{"formula": "ScHfPt4Ga2", "sg": "P-6m2", "xc": "DFT (r2SCAN)", "scandium 3d density of states at the Fermi energy per eV per scandium atom": 0.56, "hafnium 5d density of states at the Fermi energy per eV per hafnium atom": 0.62, "platinum 5d density of states at the Fermi energy per eV per platinum atom": 0.18, "gallium 4s density of states at the Fermi energy per eV per gallium atom": 0.032, "gallium 4p density of states at the Fermi energy per eV per gallium atom": 0.55}
{"formula": "Ca2Zn4InGa3", "sg": "P-4m2", "xc": "DFT (r2SCAN)", "calcium 3d density of states at the Fermi energy per eV per calcium atom": 0.34, "zinc 3d density of states at the Fermi energy per eV per zinc atom": 0.013, "indium 5s density of states at the Fermi energy per eV per indium atom": 0.059, "indium 5p density of states at the Fermi energy per eV per indium atom": 0.35, "gallium 4s density of states at the Fermi energy per eV per gallium atom": 0.039, "gallium 4p density of states at the Fermi energy per eV per gallium atom": 0.52}
{"formula": "NiNTe", "sg": "P21/c", "xc": "r²SCAN+rVV10", "nickel 3d density of states at the Fermi energy per eV per nickel atom": 0.73, "nitrogen 2p density of states at the Fermi energy per eV per nitrogen atom": 0.016, "tellurium 5s density of states at the Fermi energy per eV per tellurium atom": 0.004, "tellurium 5p density of states at the Fermi energy per eV per tellurium atom": 0.55}
{"formula": "AgCu2AsTe4", "sg": "I-42m", "xc": "r²SCAN+rVV10", "silver 4d density of states at the Fermi energy per eV per silver atom": 0.041, "copper 3d density of states at the Fermi energy per eV per copper atom": 0.094, "arsenic 4s density of states at the Fermi energy per eV per arsenic atom": 0.064, "arsenic 4p density of states at the Fermi energy per eV per arsenic atom": 0.032, "tellurium 5s density of states at the Fermi energy per eV per tellurium atom": 0.004, "tellurium 5p density of states at the Fermi energy per eV per tellurium atom": 0.20}
{"formula": "YCoIn4Ga", "sg": "P4/mmm", "xc": "DFT (r2SCAN)", "yttrium 4d density of states at the Fermi energy per eV per yttrium atom": 0.40, "cobalt 3d density of states at the Fermi energy per eV per cobalt atom": 0.74, "indium 5s density of states at the Fermi energy per eV per indium atom": 0.044, "indium 5p density of states at the Fermi energy per eV per indium atom": 0.20, "gallium 4s density of states at the Fermi energy per eV per gallium atom": 0.040, "gallium 4p density of states at the Fermi energy per eV per gallium atom": 0.22}
{"formula": "La6As5Se", "sg": "C2/m", "xc": "r²SCAN+rVV10", "lanthanum 5d density of states at the Fermi energy per eV per lanthanum atom": 0.32, "lanthanum 4f density of states at the Fermi energy per eV per lanthanum atom": 0.038, "arsenic 4s density of states at the Fermi energy per eV per arsenic atom": 0.001, "arsenic 4p density of states at the Fermi energy per eV per arsenic atom": 0.054, "selenium 4p density of states at the Fermi energy per eV per selenium atom": 0.031}
{"formula": "YSc6Zr", "sg": "P-6m2", "xc": "DFT (r2SCAN)", "yttrium 4d density of states at the Fermi energy per eV per yttrium atom": 0.81, "scandium 3d density of states at the Fermi energy per eV per scandium atom": 0.85, "zirconium 4d density of states at the Fermi energy per eV per zirconium atom": 1.42}
{"formula": "Na4Pd3IrO8", "sg": "C2/m", "xc": "DFT (r2SCAN)", "palladium 4d density of states at the Fermi energy per eV per palladium atom": 0.051, "iridium 5d density of states at the Fermi energy per eV per iridium atom": 0.52, "oxygen 2p density of states at the Fermi energy per eV per oxygen atom": 0.049}
{"formula": "YAgAl4Ge2", "sg": "R-3m", "xc": "DFT (r2SCAN)", "yttrium 4d density of states at the Fermi energy per eV per yttrium atom": 0.46, "silver 4d density of states at the Fermi energy per eV per silver atom": 0.019, "aluminum 3p density of states at the Fermi energy per eV per aluminum atom": 0.11, "germanium 4s density of states at the Fermi energy per eV per germanium atom": 0.013, "germanium 4p density of states at the Fermi energy per eV per germanium atom": 0.11}
{"formula": "AuAl", "sg": "P21/m", "xc": "DFT (r2SCAN)", "gold 5d density of states at the Fermi energy per eV per gold atom": 0.050, "aluminum 3p density of states at the Fermi energy per eV per aluminum atom": 0.22}
{"formula": "TaNbAu2", "sg": "Pmma", "xc": "DFT (r2SCAN)", "tantalum 5d density of states at the Fermi energy per eV per tantalum atom": 0.82, "niobium 4d density of states at the Fermi energy per eV per niobium atom": 0.85, "gold 5d density of states at the Fermi energy per eV per gold atom": 0.12}
{"formula": "SrPd2P", "sg": "Pnma", "xc": "DFT (r2SCAN)", "strontium 4d density of states at the Fermi energy per eV per strontium atom": 0.23, "palladium 4d density of states at the Fermi energy per eV per palladium atom": 0.36, "phosphorus 3p density of states at the Fermi energy per eV per phosphorus atom": 0.62}
{"formula": "ScHf2Rh4Zn", "sg": "R-3m", "xc": "DFT (r2SCAN)", "scandium 3d density of states at the Fermi energy per eV per scandium atom": 0.33, "hafnium 5d density of states at the Fermi energy per eV per hafnium atom": 0.50, "rhodium 4d density of states at the Fermi energy per eV per rhodium atom": 0.57, "zinc 3d density of states at the Fermi energy per eV per zinc atom": 0.006}
{"formula": "Pt3Au", "sg": "R-3m", "xc": "DFT (r2SCAN)", "platinum 5d density of states at the Fermi energy per eV per platinum atom": 1.52, "gold 5d density of states at the Fermi energy per eV per gold atom": 0.22}
{"formula": "La3MnBi5", "sg": "P63/mcm", "xc": "r²SCAN+rVV10", "lanthanum 5d density of states at the Fermi energy per eV per lanthanum atom": 0.26, "lanthanum 4f density of states at the Fermi energy per eV per lanthanum atom": 0.087, "manganese 3d density of states at the Fermi energy per eV per manganese atom": 0.19, "bismuth 6s density of states at the Fermi energy per eV per bismuth atom": 0.013, "bismuth 6p density of states at the Fermi energy per eV per bismuth atom": 0.41}
{"formula": "HfCuGa5", "sg": "P4/mmm", "xc": "DFT (r2SCAN)", "hafnium 5d density of states at the Fermi energy per eV per hafnium atom": 0.46, "copper 3d density of states at the Fermi energy per eV per copper atom": 0.11, "gallium 4s density of states at the Fermi energy per eV per gallium atom": 0.091, "gallium 4p density of states at the Fermi energy per eV per gallium atom": 0.20}